Simulation summary

uranium cobalt silicide (U$_{2}$Co$_{3}$Si) [P6$_{3}$/mmc] / PBEsol / conventional cell volume: 163.4 Å³ / number of atoms in the cell: 12